{"compound": "CaNi2Sb2", "space_group": "P4/nmm", "system": "121Sb Mössbauer spectrum", "method": "r²SCAN", "mean IS (vs. InSb) [mm/s]": 1.08}
{"compound": "Sm₂Mn₃Sb₄S₁₂", "space_group": "P1̄", "system": "121Sb Mössbauer resonance", "method": "r²SCAN", "mean IS (vs. InSb) [mm/s]": -6.47}
{"compound": "RbSb", "space_group": "P2₁2₁2₁", "system": "121Sb Mössbauer resonance", "method": "r2SCAN+rVV10", "mean IS (vs. InSb) [mm/s]": -0.46}
{"compound": "Ba2Pd3AgSb4", "space_group": "P-4m2", "system": "121Sb Mössbauer spectrum", "method": "r2SCAN+rVV10", "mean IS (vs. InSb) [mm/s]": 0.10}
{"compound": "BaSrCdSb₂", "space_group": "Cmc2₁", "system": "121Sb Mössbauer resonance", "method": "r2SCAN+rVV10", "mean IS (vs. InSb) [mm/s]": 0.92}
{"compound": "Ca₂PdSb₂", "space_group": "C2/m", "system": "121Sb Mössbauer resonance", "method": "r2SCAN+rVV10", "mean IS (vs. InSb) [mm/s]": 0.84}
{"compound": "Ba3Sn2Sb4", "space_group": "C2/c", "system": "121Sb Mössbauer spectrum", "method": "r2SCAN+rVV10", "mean IS (vs. InSb) [mm/s]": 0.26}